Calculated properties

CoGa2Al6 (P-62m) by r2SCAN, harmonic → r2SCAN vibrational entropy at 298 K 260.1 J/(mol K), max. phonon frequency at q = 0 (r2SCAN, without NAC) 334 cm-1, phonon ω_min (r2SCAN, negative if imaginary, else 0) 0 cm-1, lowest zone-centre optical mode frequency calculated with r2SCAN (negative if imaginary) 93 cm-1, r²SCAN mean phonon frequency 209 cm-1, zero-point energy (ZPE) calculated with r2SCAN 38.8 meV/atom
tetragonal Ni4PrAs2 (P42/mnm) by r2SCAN, harmonic → r2SCAN vibrational entropy at 298 K 232.4 J/(mol K), max. phonon frequency at q = 0 (r2SCAN, without NAC) 252 cm-1, phonon ω_min (r2SCAN, negative if imaginary, else 0) 0 cm-1, lowest zone-centre optical mode frequency calculated with r2SCAN (negative if imaginary) 92 cm-1, r²SCAN mean phonon frequency 162 cm-1, zero-point energy (ZPE) calculated with r2SCAN 30.2 meV/atom
monoclinic Ni8Co3 (C2/m) by r2SCAN, harmonic → r2SCAN vibrational entropy at 298 K 293 J/(mol K), max. phonon frequency at q = 0 (r2SCAN, without NAC) 285 cm-1, phonon ω_min (r2SCAN, negative if imaginary, else 0) 0 cm-1, lowest zone-centre optical mode frequency calculated with r2SCAN (negative if imaginary) 117 cm-1, r²SCAN mean phonon frequency 211 cm-1, zero-point energy (ZPE) calculated with r2SCAN 39.2 meV/atom
spinel In2ZnO4 (Fd-3m) by r2SCAN, harmonic → r2SCAN vibrational entropy at 298 K 146.3 J/(mol K), max. phonon frequency at q = 0 (r2SCAN, without NAC) 596 cm-1, phonon ω_min (r2SCAN, negative if imaginary, else 0) 0 cm-1, lowest zone-centre optical mode frequency calculated with r2SCAN (negative if imaginary) 80 cm-1, r²SCAN mean phonon frequency 320 cm-1, zero-point energy (ZPE) calculated with r2SCAN 59.6 meV/atom
tetragonal Zn8Ni4Li (I4/mmm) by r2SCAN, harmonic → r2SCAN vibrational entropy at 298 K 430 J/(mol K), max. phonon frequency at q = 0 (r2SCAN, without NAC) 323 cm-1, phonon ω_min (r2SCAN, negative if imaginary, else 0) 0 cm-1, lowest zone-centre optical mode frequency calculated with r2SCAN (negative if imaginary) 71 cm-1, r²SCAN mean phonon frequency 171 cm-1, zero-point energy (ZPE) calculated with r2SCAN 31.8 meV/atom
monoclinic Al2Zn2S5 (C2) by r2SCAN, harmonic → r2SCAN vibrational entropy at 298 K 232.2 J/(mol K)
triclinic Li18ZnNi3Mn4C8O24F18 (P-1) by harmonic phonons (r2SCAN, with PBEsol+U's Born charges) → r2SCAN vibrational entropy at 298 K 1231 J/(mol K), harmonic phonon specific heat C_ph at 298 K using the r2SCAN functional 1330 J/(mol K), max. phonon frequency at q = 0 (r2SCAN, without NAC) 1522 cm-1, phonon ω_min (r2SCAN, negative if imaginary, else 0) 0 cm-1, lowest zone-centre optical mode frequency calculated with r2SCAN (negative if imaginary) 58 cm-1, r²SCAN mean phonon frequency 458 cm-1
hexagonal PdNiSi (P-62m) by r2SCAN, harmonic → r2SCAN vibrational entropy at 298 K 84.3 J/(mol K), max. phonon frequency at q = 0 (r2SCAN, without NAC) 395 cm-1, phonon ω_min (r2SCAN, negative if imaginary, else 0) 0 cm-1, lowest zone-centre optical mode frequency calculated with r2SCAN (negative if imaginary) 94 cm-1, r²SCAN mean phonon frequency 219 cm-1, zero-point energy (ZPE) calculated with r2SCAN 40.7 meV/atom